Computed values

LaMgPd$_{4}$Ga$_{2}$ (R-3m); r²SCAN; ε$_{2}$ at 3 eV excluding the intraband (Drude) term 7.4; ε$_{2}$ at 5 eV excluding the intraband (Drude) term 6.2
LaCuGa$_{2}$ (Cmmm); r²SCAN; ε$_{2}$ at 0.5 eV excluding the intraband (Drude) term 40; ε$_{2}$ at 0.75 eV excluding the intraband (Drude) term 27; ε$_{2}$ at 1 eV excluding the intraband (Drude) term 21; ε$_{2}$ at 1.25 eV excluding the intraband (Drude) term 21; ε$_{2}$ at 1.5 eV excluding the intraband (Drude) term 20; ε$_{2}$ at 2 eV excluding the intraband (Drude) term 15
Sr3Ca2Au (Immm); r²SCAN; ε$_{2}$ at 3 eV excluding the intraband (Drude) term 1.8; ε$_{2}$ at 5 eV excluding the intraband (Drude) term 1.9
La$_{3}$Cu$_{2}$Al$_{7}$ (R-3m); r²SCAN; ε$_{2}$ at 3 eV excluding the intraband (Drude) term 15; ε$_{2}$ at 5 eV excluding the intraband (Drude) term 9.7